First-principles data

Formula	Space group	Case	Functional	Remark	Result
B2Cu2SSe3	C2, no. 5	-	r2SCAN meta-GGA	-	modulus of rigidity (G) 57 GPa; tensile modulus 144 GPa
isoferroplatinum (FePt3)	-	+1.6% [111] uniaxial strain, lateral dimensions fixed	DFT (PBEsol)	not the ground state	calculated bandgap 0.00 eV
Ag2CuSi	P4/mmm, no. 123	-	r2SCAN meta-GGA	-	crystallographic density D_x 8.323 g/cm^3; ⟨d_NN⟩ 2.722 Å; lattice constant a 3.314 Å; length of lattice vector c 5.584 Å; Ag-site bond length averaged over the 13 nearest neighbours 2.873 Å
TiFe6Ge4Si2	P6/mmm	-	DFT (PBEsol)	doubtful	electronic density of states near the Fermi level (within about 0.4 eV) 0.941 states/eV per atom; largest local spin magnetic moment μ_spin 1.405 Bohr magnetons
BaTi(PO4)2	C2/m	-	r2SCAN meta-GGA	-	C11 95.3 GPa; C12 55.7 GPa; C13 27.8 GPa; C22 218 GPa; C23 54.3 GPa; C33 121 GPa
Ag2CuS2	P21/c	-	PET-OMAD-S (machine-learned potential)	without LO-TO splitting	highest Γ-point phonon frequency 310 cm-1
TaMo3S8	Imm2	at 3 GPa	r2SCAN+D3(BJ)	-	electronic density of states near the Fermi level (within about 0.4 eV) 0.243 states/eV per atom
EuGe2O7Y	C2, no. 5	-	r2SCAN meta-GGA	-	volume per atom 14.4 Å³ per atom